{"formula": "La3ZrSb5", "sg": "P63/mcm", "xc": "r²SCAN+rVV10", "unit-cell volume (18 atoms) [Å³]": 512.3, "volume per atom [Å³]": 28.46}
{"formula": "Li3NbS3Te", "sg": "R3m", "xc": "PET-OMat-S (machine-learned potential)", "unit-cell volume (hexagonal axes) [Å³]": 714.0, "number of atoms in the cell": 24, "volume per atom [Å³]": 29.75}
{"formula": "ILaO₄Sc₂", "sg": "P4/mmm", "xc": "r²SCAN-L", "conventional cell volume [Å³]": 137.2, "number of formula units Z": 1}
{"formula": "Ba₂BiLi₂P", "sg": "P6̄m2", "xc": "r²SCAN+rVV10", "volume of the conventional unit cell (Z = 1) [Å³]": 174.7, "volume per atom [Å³]": 29.11}
{"formula": "Re5Si3", "sg": "I4/mcm", "xc": "r2SCAN", "unit cell volume [Å³]": 432.3, "number of atoms in the cell": 32}
{"formula": "Ti3Cu", "sg": "Pm-3m", "xc": "PBEsol", "conventional cell volume (4 atoms) [Å³]": 60.25}
{"formula": "CaCdZn₄", "sg": "P6̄m2", "xc": "r2SCAN", "unit cell volume (6 atoms) [Å³]": 110.6}
{"formula": "Ta3Rh", "sg": "Cmcm", "xc": "HSE06", "cell volume V (16 atoms) [Å³]": 267.1}
{"formula": "anatase-type ZrO2", "sg": "I41/amd", "xc": "PBEsol", "cell volume (12 atoms) [Å³]": 170.3}
{"formula": "ORa₃S₅Sr₃", "sg": "Cm", "xc": "PET-MAD-S 1.6+D3(BJ) (machine-learned potential)", "unit cell volume (24 atoms) [Å³]": 702.8, "volume per atom [Å³]": 29.28}
{"formula": "Ru₅Sm", "sg": "P6/mmm", "xc": "PBE", "volume of the conventional unit cell (Z = 1) [Å³]": 102.5}
{"formula": "GaIr₂Ti", "sg": "I4/mmm", "xc": "r2SCAN", "unit cell volume (Z = 2) [Å³]": 114.5}
{"formula": "H₁₀K₄Mg₃", "sg": "I4/mmm", "xc": "r2SCAN", "volume of the conventional unit cell [Å³]": 471.6, "number of atoms in the cell": 34}
{"formula": "wakefieldite (yttrium orthovanadate)", "xc": "PBE", "unit cell volume [Å³]": 326.4, "number of atoms in the cell": 24, "volume per atom [Å³]": 13.60}
{"formula": "C₁₄H₁₄BrNO₂", "sg": "Cc", "xc": "r²SCAN+rVV10", "unit cell volume (Z = 4) [Å³]": 1260}
{"formula": "Nb₂Ta₃", "sg": "C2/m", "xc": "OFR2", "volume of the unit cell [Å³]": 177.5, "number of formula units Z": 2}
{"formula": "Ti3MnPd4", "sg": "P4/mmm", "xc": "PBEsol", "unit cell volume (8 atoms) [Å³]": 115.2}
{"formula": "germanium ditelluride (GeTe₂)", "sg": "P4₁2₁2", "xc": "PBEsol", "unit cell volume (Z = 4) [Å³]": 378.4, "volume per atom [Å³]": 31.54}
{"formula": "AsPS₆Zr", "sg": "Pm", "xc": "PBE", "unit cell volume [Å³]": 490.0, "number of atoms in the cell": 18, "volume per atom [Å³]": 27.22}
{"formula": "AsInSr", "sg": "P3m1", "xc": "SevenNet-0+D3(BJ) (machine-learned potential)", "volume of the unit cell [Å³]": 87.07, "number of formula units Z": 1}
{"formula": "t-selenium", "xc": "PBE+D3(BJ)", "remark": "doubtful: it relaxed to a cell whose proportions differ from the given one's by over 8%", "volume of the conventional unit cell (3 atoms) [Å³]": 73.32}
{"formula": "lithium tetraselenophosphate (Li₃PSe₄)", "sg": "I4̄2m", "xc": "PET-OMAD-S (machine-learned potential)", "unit cell volume (16 atoms) [Å³]": 358.9, "volume per atom [Å³]": 22.43}
{"formula": "MoNiSi", "sg": "Pnma", "xc": "r2SCAN", "unit cell volume [Å³]": 150.6, "number of formula units Z": 4}
{"formula": "Ta2Te", "sg": "P4/nmm", "xc": "vdW-DF-cx", "unit cell volume (Z = 2) [Å³]": 126.8}